La₂Au₂Ga (P4/mbm) was studied in r²SCAN, where its ΔE_hull equals 104 meV atom⁻¹, its cohesive energy (E_coh) equals 4.31 eV/atom, its electronic density of states at the Fermi level N(EF) equals 0.65 per eV per atom, its unrenormalised electronic heat capacity coefficient equals 7.65 mJ/(mol K²), its density ρ equals 9.54 g/cm^3 and its formation enthalpy with spin-orbit coupling equals -0.820 eV/atom.
Within PBEsol+DMFT, VIr₃ (Pm3̄m) is found to have a Sommerfeld constant of 5.388 mJ/(mol K²).
Within r²SCAN, TiTa3C4 (Pm-3m) is found to have a V(300 K) of 10.98 A^3/atom, a density at 300 K of 12.07 g/cm^3, a static bulk modulus B0 of 322 GPa, an inverse compressibility at 0 K of 316 GPa, an inverse compressibility at 300 K of 313 GPa and an isobaric heat capacity at 300 K of 149.6 J/(mol K).
Within r²SCAN, MnAsTe (P2₁/c) is found to have a ΔE_hull of 102 meV atom⁻¹, a cohesive energy (E_coh) of 3.09 eV/atom, an electronic density of states at the Fermi level N(EF) of 0.22 per eV per atom, an unrenormalised electronic heat capacity coefficient of 1.56 mJ/(mol K²), a density ρ of 5.98 g/cm^3 and a formation enthalpy with spin-orbit coupling of -0.299 eV/atom.